Crystal; Symmetry; Case; Method; Onset of strong absorption (10 per μm) [eV]; Reflectance at 589 nm [%]; Refractive index at 589 nm; Extinction coefficient at 589 nm; Refractive index at 193 nm; Extinction coefficient at 193 nm
SrCu2GeS4; P3221; -; HSE06; 3.033; 21.23; 2.709; 0.000; 2.411; 1.266
MgCd2HgS4; I-42m; +1.6% uniaxial strain along [100]; r2SCAN; 2.971; 19.87; 2.585; 0.228; 2.401; 1.388
MgGa2HfN4; P2/m; on the lattice of MgSc2HfN4; r2SCAN; 3.209; 25.66; 3.053; 0.038; 2.432; 1.479
ordered In0.25Al0.5Ga0.25As0.5Sb0.5; Cm; -; mBJ; 2.351; 33.97; 3.777; 0.249; 1.092; 2.442
ordered BiTa0.5Nb0.5O4; P2; -; r2SCAN; 3.443; 19.99; 2.617; 0.000; 2.291; 1.675